Simulation summary

- tetragonal Ni2CoSc3 (P4/mmm, #123): r²SCAN Sc 3d PDOS at E_F (states/eV/Sc atom) 0.42, Co 3d PDOS at E_F (states/eV/Co atom) 0.18, Ni 3d PDOS at E_F (states/eV/Ni atom) 0.34
- hexagonal SnZrHfN (P-6m2, #187): r²SCAN N(E_F) including spin-orbit coupling 0.40 per eV per atom
- Cs2BiSb2 (Fmmm): r2SCAN+rVV10 Sb–Sb nearest-neighbor distance 2.77 angstrom, shortest Bi–Sb bond length 2.87 angstrom, shortest Cs–Sb bond length 3.99 angstrom
- DyMoO4Cl (C2/m), Mg on Dy's site: r2SCAN with HSE06 band edges luminescence band width at 300 K for capture of an electron by the defect with charge 0 0.68 eV